Simulation summary

## rhombohedral InSiTe (R-3m), (0001) surface, Te-terminated, with In beneath
r²SCAN+rVV10 results
work of cleavage: 16.7 meV Å⁻²
isotropic surface stress f (tensile positive): 0.0 N/m